Calculated properties

Crystal & Symmetry & System & Theory & Remark & Result \\
\hline
Sr$_{5}$Rh$_{2}$Bi & I4/mcm & - & r2SCAN & - & volume 32.5 Å³ per atom \\
GaVO4 & Cmcm & Sn substituting for Ga, 1 in 6 & DD-r2SCANH & - & calculated widest gap near the Fermi level 3.939 eV; calculated gap between filled and empty levels 0.758 eV; net spin moment of the cell 1 μB; largest spin moment on one atom 0.338 μB \\
MgTiSiO$_{5}$ & Cc & holes & r2SCAN+SOC & The holes are so heavy that they may hop rather than move in bands, which the calculation assumes & highest power factor over relaxation time (300 K) 17 ×10¹⁰ W/(m K² s); highest power factor over relaxation time (600 K) 22 ×10¹⁰ W/(m K² s); highest power factor over relaxation time (900 K) 22 ×10¹⁰ W/(m K² s) \\
Ga$_{2}$AlSb$_{3}$ & I-4m2 & point defect $\mathrm{Mg_{Al}}$, defect formation energy minimized over growth conditions & r2SCAN+rVV10 with HSE06 band edges & - & formation energy with Fermi level in mid gap 0.31 eV \\
CH2CoO3 & R-3 & - & r2SCAN+U+rVV10 and HSE06 & - & static dielectric constant 4.3 \\
Li3Zn2SbO6 & C2/m & electrons & HSE06+SOC & - & Seebeck coefficient at 300 K (doping 1e+18 per cm³) -382 μV/K; Seebeck coefficient at 300 K (doping 1e+19 per cm³) -194 μV/K; Seebeck coefficient at 300 K (doping 1e+20 per cm³) -59 μV/K \\
SrIr2PdGa4 & R-3m & - & r2SCAN & - & absorption of a small sphere in water (400 to 700 nm) 22 μm²/μm³; absorption of a small sphere in water (700 to 1350 nm) 4.9 μm²/μm³ \\
BiAsO4 & P21/c & self-trapped hole & r2SCAN & - & trapping energy 0.53 eV; level above valence band 1.83 eV; distortion energy 1.30 eV \\
RuNbO$_{4}$ & I4$_{1}$md & - & HSE06 & - & calculated least direct gap 1.46 eV \\
GeNbCl$_{5}$F$_{3}$ & P-1 & - & r2SCAN+rVV10 & - & density 2.84 g/cm³; energy above competing phases 88 meV/atom; cohesive energy 3.92 eV/atom \\
NbNiCu & P-6m2 & - & r2SCAN & - & shear modulus 68.7 GPa; Young's modulus 185 GPa; Poisson ratio 0.35; density 9.06 g/cm³; hydrostatic bulk modulus 199 GPa; universal anisotropy index 0.55 \\
YHfAg$_{6}$ & Pmm2 & - & r2SCAN & metallic, and in good metals electrons carry most of the heat & bulk over shear modulus 2.96; longitudinal sound speed 3.86 km/s; transverse sound speed 1.86 km/s; mean sound speed 2.09 km/s; Debye temperature 234 K; minimum lattice thermal conductivity 0.59 W/(m K) \\
Mn$_{3}$Rh$_{3}$Pt$_{2}$ & Cmmm & - & r2SCAN & - & states at the Fermi level 0.71 per eV per atom \\
Cu$_{2}$MgGeTe$_{4}$ & I-42m & - & HSE06 & - & calculated band gap 0.88 eV \\
Mg2ZrS3O & Cm & - & MACE-MPA-0 (machine-learned potential) & - & volume 21.4 Å³ per atom \\
Nb$_{4}$SnB$_{2}$As & P-6m2 & - & r2SCAN & - & plasma frequency 3.44 eV; rms Fermi velocity 4.45 ×10⁵ m/s; resistivity times mean free path 20.0 ×10⁻¹⁶ Ω m²; lowest plasma frequency 3.39 eV; highest plasma frequency 3.47 eV; resistivity times mean free path along best axis 18.8 ×10⁻¹⁶ Ω m² \\
MgCo$_{2}$P$_{2}$ & I4/mmm & - & r2SCAN & - & volume 12.7 Å³ per atom \\
Mg2SnSe4 & I-42m & - & HSE06 & - & volume 29.2 Å³ per atom \\
ordered AgAlS$_{0.5}$Te$_{0.5}$Se & C2 & +1% (001) biaxial strain & r2SCAN & - & volume 25.3 Å³ per atom \\
MgIn2O4 & Imma & at 300 K & r2SCAN & - & cubic forces at classical thermal displacements percent of harmonic 18; four phonon percent of heat carrying phonons scattering 3; tunnelling percent of conductivity 1 \\
Y3Si5 on Si(110), with segregated Ge & - & - & r2SCAN with HSE06 band edges & this method failed its lab check & electron barrier 0.42 eV; hole barrier 0.70 eV \\
BaSrAgB$_{2}$S$_{6}$ & Cm & - & TM & - & formation energy -1.07 eV per atom \\
CuAlSnSe$_{4}$ & I-4 & - & r2SCAN and r2SCAN+rVV10 & signs depend on the cell's orientation & Pockels coefficient (r41) -5.67 pm/V; Pockels coefficient (r63) -5.12 pm/V; Pockels coefficient (r51) -1.63 pm/V; Pockels coefficient (r13) -1.19 pm/V \\
ZnGe2(NH3)2(CH3)2SeS3 & P1 & - & GW (G0W0 from r2SCAN) & - & calculated band gap 4.92 eV \\